Calculated properties

[DFT-PBEsol] CdMnSe2 in Cm, no. 8, (001) biaxial strain, ε = +1.6%: theoretical band-gap energy = 0.72 eV
[DD-r²SCANH] lithium niobate-type MgTiO3: theoretical band-gap energy = 5.84 eV; vs lab value: MgTiO3 (geikielite, R-3): band gap 3.7 eV
[DFT-HSE06] Li3PaSe4 in P2/c, no. 13: theoretical band-gap energy = 2.26 eV
[DFT (LDA)] MgHgCdS3 in P3m1: theoretical band-gap energy = 0.61 eV